First-principles data

At the DFT (r2SCAN) level, orthorhombic La2MnRh2 (Immm) shows a d_NN(Mn–Rh) of 2.61 Å and a d_NN(La–Rh) of 3.02 Å.

At the DFT (r2SCAN) level, hexagonal Ca2Ag6Ga3 (P-62m) shows a mean Bader atomic volume of calcium of 14.8 Å3, a mean Bader atomic volume of silver of 22.3 Å3 and a mean Bader atomic volume of gallium of 21.2 Å3.

At the DFT (r2SCAN) level, tetragonal BaMnFeAs2 (I-4m2) shows a log-log slope of magnetic moment versus volume of 0.45 and a bulk modulus (K) of 53.4 GPa.

According to DFT (r2SCAN), the crystalline Pt3Ir/a-ZrO2 interface, with 7 interfacial O atoms per nm² (remark: a learned potential made the glass) has a work function of the separated electrode of 6.774 eV and a work per unit area to separate the interface without relaxation of 1.723 J m⁻².